DFT results

When PbCdTe2 in R-3m is calculated with PET-MAD-S 1.6 (machine-learned potential), the volume of the unit cell (hexagonal axes, 12 atoms) is 377.4 Å³ and the volume per atom is 31.45 Å³.